{"compound": "Ta₂Ru₃Ga", "space_group": "Cmmm, no. 65", "method": "r2SCAN", "volume of the conventional unit cell [Å³]": 179.6, "number of formula units Z": 2}